We ran r2SCAN on V8MnAl in P4/m (element: Al) and found that its E<sub>surf</sub> for the lowest-energy termination of the most easily formed face is 2.39 J/m2.